First-principles data

With DFT-r2SCAN, we obtain for a self-trapped electron polaron in X1-Y2SiO5 a self-trapping energy of 0.55 eV, a level position below the CBM of 1.48 eV and a strain energy of the distorted lattice of 0.93 eV.
Calculations on a self-trapped electron polaron in PbIBr in Pnma with r2SCAN+rVV10 yield a self-trapping energy of 0.10 eV, a level position below the CBM of 1.31 eV and a strain energy of the distorted lattice of 1.21 eV.